At the r²SCAN level, Lu2O2(CO3) in Fmm2 shows a mean electron mass of 1.20 electron masses.
At the r²SCAN+U level, Zn2V3O8 (zinc vanadium oxide) in P6_3mc, hexagonal shows a mean electron mass of 4.50 electron masses.
According to r²SCAN+U, GdVF6 (gadolinium vanadium fluoride) in Fm-3m, cubic has a mean electron mass of 9.00 electron masses.
According to r²SCAN+rVV10, C8H8BiCl3N4 in P-1 has a mean electron mass of 6.70 electron masses.
According to r²SCAN, BaZn(SeO3)2 in P2_1/c, monoclinic has a mean electron mass of 2.70 electron masses.
At the r²SCAN+U level, Mn2ScTaO6 (manganese scandium tantalum oxide) in P2_1/c, monoclinic shows a mean electron mass of 1.20 electron masses.
At the r²SCAN level, CsSc2F7 (cesium scandium fluoride) in Cmmm, orthorhombic shows a mean electron mass of 2.70 electron masses.
At the r²SCAN+rVV10 level, TlIn2AcBr6 (thallium indium actinium bromide) in R3, rhombohedral shows a mean electron mass of 1.50 electron masses.
At the r²SCAN level, CdZn3SeTe3 in Pmm2, orthorhombic shows a mean electron mass of 0.11 electron masses.
At the HSE06 level, PbCO3 in Pmmn, orthorhombic (remark: doubtful) shows a mean electron mass of 2.74 electron masses.
At the r²SCAN+rVV10 level, Na6TlCl8 (sodium thallium chloride) in Fm-3m, cubic shows a mean electron mass of 1.40 electron masses.
At the r²SCAN+rVV10 level, CsGeSb in P3m1 shows a mean electron mass of 0.34 electron masses.
At the r²SCAN+rVV10 level, RbK2Au3Sb2 (rubidium potassium gold antimonide) in R-3m, rhombohedral shows a mean electron mass of 0.23 electron masses.
At the r²SCAN+rVV10 level, Rb2LiNbS4 in P-1 shows a mean electron mass of 2.70 electron masses.
According to r²SCAN, glaserite-type Na2BaMg(PO4)2 in P-3m1, trigonal has a mean electron mass of 0.48 electron masses.
At the rVV10+SOC level, SrGe2Te3 in P-3m1 shows a mean electron mass of 0.15 electron masses.